Simulation summary

Cs3Bi2I6Cl3 (No. 164) by PBE -> formation energy -1.16 eV/atom
GaF3 (No. 167), no spin by r²SCAN -> formation energy -2.90 eV/atom [experiment: GaF3 (R-3c): formation enthalpy -1164 kJ/mol]
NbCoNi2 (No. 123) by r²SCAN -> formation energy -0.16 eV/atom
Y3Zn4Ge4 (No. 71) by r²SCAN -> formation energy -0.60 eV/atom
TaMoC2 (No. 187), 2 + 2 superlattice by MACE-MPA-0 (machine-learned potential) -> formation energy -0.15 eV/atom
Mn4CN (No. 119) by r²SCAN+rVV10 -> formation energy -0.28 eV/atom
Ba4H4IBr3 (No. 107) by PBEsol -> formation energy -1.51 eV/atom
BeCd5Te6 (P3m1) by r²SCAN -> formation energy -0.49 eV/atom
TlCaNdCl6 (No. 163) by r²SCAN+rVV10 -> formation energy -2.37 eV/atom
Sc4InGaC2 (No. 187) by r²SCAN+SOC -> formation energy -0.70 eV/atom
Rb3Tl2PuO6 (No. 12) by r²SCAN+U -> formation energy -1.77 eV/atom
SmMnSbO (P4/nmm) by r²SCAN -> formation energy -1.95 eV/atom